DFT results

Formula, Symmetry, System, Functional, Result
MgCd intermetallic, P4/mmm, spin-orbit: if heavy, r²SCAN, "r2SCAN electron-phonon resistivity at room temperature in the lowest-resistivity direction, including any SOC correction 5.02 μΩ·cm; resistivity anisotropy ρ_max/ρ_min (r2SCAN, with any spin-orbit correction) 1.14; Ziman resistivity ρ_e-ph at T = 77 K (r²SCAN plus SOC correction, if any) 1.12 μΩ·cm; temperature coefficient of the phonon-limited resistivity at room temperature (r2SCAN, with any spin-orbit correction) 0.347 % per K; r2SCAN Drude scattering time τ of electrons at room temperature, including any SOC correction 11.5 fs; Drude plasma energy at the r2SCAN level, with any correction for the spin-orbit interaction 8.83 eV"
lanthanum nickel germanide LaNiGe₂, Cmcm, -, r²SCAN, "r2SCAN electron-phonon resistivity at room temperature in the lowest-resistivity direction, including any SOC correction 20.56 μΩ·cm"
gallium titanium nitride GaTi₃N₂, P6₃/mmc, -, r²SCAN, "r2SCAN electron-phonon resistivity at room temperature in the lowest-resistivity direction, including any SOC correction 74.19 μΩ·cm"